Simulation summary

| Compound | Space group | Functional | Modulus of rigidity (G) [GPa] | Elastic modulus (E) [GPa] | Poisson's ratio | Mass per unit volume [g cm⁻³] | Bulk modulus (K) [GPa] | Elastic anisotropy index Aᵁ |
|---|---|---|---|---|---|---|---|---|
| Ca6Ga2O | P21/c | r²SCAN | 17.0 | 42.8 | 0.26 | 2.77 | 28.1 | 1.1 |